| Compound | Symmetry | Case | Theory | Cleavage energy Ecl [meV Å⁻²] | Direction-averaged surface stress (tensile positive) [N/m] |
|---|---|---|---|---|---|
| hexagonal GaTe | P63/mmc | (0001) surface, ending in Te over Ga | r2SCAN+rVV10 | 15.0 | 0.0 |
| hexagonal ZnIn₂S₄(0001) surface | #164 | outermost layer S, subsurface In | r2SCAN+rVV10 | 16.6 | 0.2 |
| Nb₂PdSe₂S₄(201̄) surface | #12 | outermost layer S, subsurface Se | r2SCAN+rVV10 | 24.6 | 0.1 |
| H5As3O10 | P-1 | (010) surface, ending in H over O and H | r2SCAN+rVV10 | 39.0 | 0.1 |